First-principles data

Bi<sub>2</sub>MnSc<sub>6</sub> [#189] / PBEsol / density 6.19 g/cm³ / energy above competing phases -13 meV/atom / states at Fermi level 0.50 per eV per atom
GaInO<sub>4</sub>Zn [#10], antisite zinc on the gallium sublattice neighboring the gallium vacancy, an ordered alloy / HSE06 (remark: v_Ga(-2) can rearrange into a lower defect; v_Ga can rearrange into a lower defect) / binding energy (positive if they attract) (Zn_Ga(-1) + v_Ga(-2) → Zn_Ga–v_Ga(-3)) -0.45 eV
RhGa/Si (111) interface / r²SCAN with HSE06 band edges (remark: this method failed its lab check) / electron barrier 0.76 eV / hole barrier 0.36 eV
RuAl (100)/NaBr (100) / r²SCAN+rVV10 / shortest distance across 2.89 Å / interface dipole 1.71 eV
Co<sub>4</sub>NbSc [#216], +1% biaxial strain in the (110) plane / AM05 / density of states within about 0.2 eV of the Fermi level 1.318 states/eV per atom
Ag<sub>2</sub>GeHgS<sub>2</sub>Te<sub>2</sub> (100) [#5], top layer Ag, then Te, from the bulk band edges / r²SCAN+rVV10 / surface electron affinity 4.57 eV
KO<sub>8</sub>Os<sub>2</sub> [#2] / HSE06 / computed gap of one spin 4.48 eV
CdPSbSn [#9] / r²SCAN+rVV10 shifted to the HSE06 gap / refractive index at 589 nm (along c) 3.56 / refractive index at 589 nm (along b) 4.35 / refractive index at 589 nm (perpendicular to the bc plane) 4.55
BiBrCa<sub>4</sub>Te<sub>2</sub> [#139] / r2SCAN / volume 32.3 Å³ per atom
Al<sub>2</sub>Li<sub>3</sub>MnO<sub>6</sub> [#2] / r²SCAN+U / mean Bader basin volume (Li) 2.9 Å³ / mean Bader basin volume (Mn) 9.0 Å³ / mean Bader basin volume (Al) 3.4 Å³ / mean Bader basin volume (O) 15.2 Å³
AgF<sub>6</sub>RhSr [#149] / r2SCAN / powder d 0.90 pm/V / largest d with pump and harmonic polarised alike 1.30 pm/V / Miller ratio 0.246 pm/V
Ge-for-Si substitution at the C49-TiSi<sub>2</sub>(021)//Si(110) interface, 0.6×10¹⁴ per cm² / r2SCAN (remark: an idealized interface; this method failed its lab check) / shift of the electron barrier (doped less clean) 0.00 eV
Al<sub>5</sub>As<sub>3</sub>GaSb<sub>3</sub> [#6] / HSE06 / computed widest gap near the Fermi level 1.434 eV / computed gap between filled and empty levels 1.434 eV
B<sub>2</sub>C<sub>6</sub>F<sub>8</sub>O<sub>6</sub>Ru [#87] / r²SCAN+rVV10 / bulk over shear modulus 1.60 / longitudinal sound speed 3.62 km/s / transverse sound speed 2.11 km/s / mean sound speed 2.34 km/s / Debye temperature 300 K / minimum lattice thermal conductivity 0.81 W/(m K)
ZnIn2SnP4 [I-4] / r2SCAN / volume 24.1 Å³ per atom
Ca<sub>4</sub>Mn<sub>3</sub>RuSi<sub>4</sub> [#115] / r2SCAN / electrons per atom (filled shells, Mn 3d) 5.6 / band centre from the Fermi level (filled shells, Mn 3d) -3.19 eV / electrons per atom (filled shells, Ru 4d) 7.7 / band centre from the Fermi level (filled shells, Ru 4d) -2.54 eV / electrons per atom (filled shells, Si 3p) 3.8 / band centre from the Fermi level (filled shells, Si 3p) -2.68 eV